First-principles data

Calculations on Ba$_2$Zn$_3$As$_2$O$_2$ (I4/mmm) with DFT-r2SCAN yield a unit cell volume (Z = 2) of 346.0 Å³.

With DFT-r2SCAN, we obtain for BaHf$_4$N$_6$ (P2/m) a unit cell volume (11 atoms) of 166.0 Å³ and a volume per atom of 15.09 Å³.

Calculations on NiAs-type NbS with HISS yield a unit cell volume of 60.73 Å³ and a number of atoms in the cell of 4.

Calculations on In$_4$AlGaN$_6$ (Cm) with DFT-r2SCAN yield a unit cell volume of 332.8 Å³ and a number of atoms in the cell of 24.

With PBEsol+SOC, we obtain for CaYCuGa (F$\bar{4}$3m) a unit cell volume (16 atoms) of 345.3 Å³ and a volume per atom of 21.58 Å³.

Calculations on half-Heusler HfPdSn with BLYP yield a unit cell volume (Z = 4) of 269.5 Å³ and a volume per atom of 22.46 Å³.

Calculations on CuN3 (I41/a) with vdW-DF2 yield a unit cell volume (32 atoms) of 511.0 Å³ and a volume per atom of 15.97 Å³.

Calculations on Cu2Hg2SiSe5 (C2221) with r2SCAN+rVV10 yield a unit cell volume (Z = 12) of 2800 Å³.